First-principles data

WNbKO$_{6}$ in Ima2, #46 was studied in r²SCAN+rVV10, where its mass density equals 4.86 g/cm³, its E$_{hull}$ (compound itself excluded from the hull) equals 6 meV/atom and its cohesive energy (E$_{coh}$) equals 6.30 eV atom⁻¹.
Within r²SCAN, AlZrMn$_{2}$ in Fm$\bar{3}$m, #225 is found to have a formation energy of -0.21 eV atom⁻¹.
Within r²SCAN+rVV10, tetragonal BaMoO$_{4}$(001) grown on cubic GaAs(100) is found to have a W$_{sep}$ of 0.757 J/m^2 and an interfacial dipole shift of -1.49 eV.
Ag2GaAsSe4 in I-4 was studied in r²SCAN+rVV10, where its electron band mass equals 0.58 mₑ.
CdMgSSe in P-4m2 was studied in AM05, where its hole effective mass (harmonic mean over directions) equals 0.432 mₑ.
Within r²SCAN with HSE06 band edges, C$_{\mathrm{O}}$ in Ba$_{4}$Sb$_{6}$O$_{19}$ in I23, #197 (site 24f at 0.02 0.29 0.66, in the growth that favours it most) is found to have a formation energy in the +4 charge state with the Fermi level at the valence band maximum of 3.71 eV, a formation energy in the +3 charge state with the Fermi level at the valence band maximum of 4.14 eV, a formation energy in the +2 charge state with the Fermi level at the valence band maximum of 4.03 eV, a formation energy in the +1 charge state with the Fermi level at the valence band maximum of 5.47 eV, a formation energy in the -1 charge state with the Fermi level at the valence band maximum of 8.69 eV and a formation energy in the -2 charge state with the Fermi level at the valence band maximum of 12.00 eV.
Within r²SCAN+rVV10, PtSiO3 in C2/m is found to have an electron band mass of 1.14 mₑ.
Within r²SCAN, β-Cu$_{2}$P$_{2}$O$_{7}$ is found to have a second-order elastic constant C$_{46}$ of 25.7 GPa.
Within r²SCAN, AlLuO$_{3}$ perovskite is found to have a lutetium electric field gradient (V$_{zz}$) of -16.6 ×10²¹ V/m², an electric field gradient asymmetry η at the lutetium nucleus of 0.08, a magnitude of the Lu quadrupole coupling constant of 1399 MHz, a highest pure quadrupole resonance frequency of lutetium of 300 MHz, an aluminum electric field gradient (V$_{zz}$) of 0.47 ×10²¹ V/m² and an electric field gradient asymmetry η at the aluminum nucleus of 0.47.
Ir$_{2}$Rh$_{6}$Cr in C2/m, #12 was studied in r²SCAN, where its ω$_{p}$ equals 4.12 eV, its rms Fermi velocity ⟨v_F²⟩^(1/2) equals 2.87 ×10⁵ m/s, its figure of merit ρ$_{0λ}$ equals 9.12 ×10⁻¹⁶ Ω m², its lowest Drude plasma frequency equals 3.85 eV, its ħω_p (max) equals 4.38 eV and its ρλ product along the best axis equals 8.19 ×10⁻¹⁶ Ω m².
Pt$_{2}$LaSrAs$_{2}$ in P$\bar{3}$m1, #164 was studied in r²SCAN, where its ε$_{2}$ at 0.5 eV excluding the intraband (Drude) term equals 8.7, its ε$_{2}$ at 0.75 eV excluding the intraband (Drude) term equals 9.0, its ε$_{2}$ at 1 eV excluding the intraband (Drude) term equals 28, its ε$_{2}$ at 1.25 eV excluding the intraband (Drude) term equals 29, its ε$_{2}$ at 1.5 eV excluding the intraband (Drude) term equals 14 and its ε$_{2}$ at 2 eV excluding the intraband (Drude) term equals 8.2.
Within r²SCAN, the (001) surface of LaCrS3 in Pnma (ending in S over La) is found to have a magnetic moment within the atomic spheres of the uppermost Cr atoms of 2.75 Bohr magnetons.
LaNaTe$_{2}$ in P$\bar{3}$m1, #164 was studied in PET-OMat-S (machine-learned potential), where its C$_{44}$ equals 9.44 GPa, its Poisson's ratio (Hill) equals 0.281, its longitudinal acoustic velocity (polycrystalline average) equals 2.967 km/s, its shear sound speed (polycrystalline) equals 1.637 km/s and its Debye temperature from elastic wave velocities equals 164.8 K.
Within r²SCAN, Ni$_{4}$P$_{3}$S$_{5}$ in R3, #146 is found to have a net magnetization of 0.09 μ_B/atom.
Ga$_{2}$PtY$_{5}$ in Pbam, #55 was studied in r²SCAN, where its density of states at the Fermi level equals 0.64 per eV per atom.
Within r²SCAN with HSE06 band edges, Sb$_{\mathrm{O}}$ in La$_{3}$SbO$_{3}$ in C2/m, #12 (site 4i at 0.06 0 0.2) (remark: further charges may be stable) is found to have a charge-state transition level (0/-1) referenced to the VBM of 0.01 eV and a charge-state transition level (0/-1) under the CBM of 1.29 eV.
S$_{\mathrm{Se}}$ in BaB$_{2}$Se$_{6}$ in Cmce, #64 (site 8f at 0 0.1 0.36, in the growth that favours it most) was studied in r²SCAN with HSE06 band edges (remark: further charges may be stable), where its midgap formation energy equals 0.11 eV.
Mg2IrAl3 in R-3m was studied in r²SCAN, where its ε$_{2}$ at 0.5 eV excluding the intraband (Drude) term equals 50, its ε$_{2}$ at 0.75 eV excluding the intraband (Drude) term equals 30, its ε$_{2}$ at 1 eV excluding the intraband (Drude) term equals 30, its ε$_{2}$ at 1.25 eV excluding the intraband (Drude) term equals 33, its ε$_{2}$ at 1.5 eV excluding the intraband (Drude) term equals 31 and its ε$_{2}$ at 2 eV excluding the intraband (Drude) term equals 26.
InY$_{6}$S$_{4}$ in Cmcm, #63 was studied in r²SCAN, where its mean atomic volume equals 23.6 Å³/atom.
L12 Co$_{3}$Ta (-0.75% biaxial strain in the (001) plane) was studied in r²SCAN, where its lowest ω$_{opt}$(Γ) (< 0 if imaginary) equals 176.2 cm^-1.
CuNa$_{2}$RbO$_{2}$ in Pnnm, #58 was studied in r²SCAN (remark: doubtful), where its hole effective mass (harmonic mean over directions) equals 4.999 mₑ.
WScMnO$_{6}$ in P4$_{2}$nm, #102 was studied in r²SCAN+U, where its energy offset ΔE to the next same-spin valence band equals 0.00 eV.
Within r²SCAN+U+rVV10, MnF$_{5}$ in P2$_{1}$, #4 is found to have a second-order elastic constant C$_{46}$ of 0.5 GPa.
CdHf in P4/nmm, #129 was studied in r²SCAN (remark: doubtful), where its average band velocity magnitude at E$_{F}$ equals 5.009 10⁵ m/s.